Simulation summary

compound & space group & system & theory & remark & high-energy cut-off of the phonon spectrum [meV] \\
\hline
GaLaPd & Pnma & - & r²SCAN & - & 22 \\
B2 AgY & - & - & r²SCAN & - & 19 \\
sellaite (F2Mg) & - & p-type carriers & PBEsol on HSE06 bands & At their thermal speed the carriers would travel less than 0.5 nm between collisions, so transport in bands, which the calculation assumes, doesn't hold & 77 \\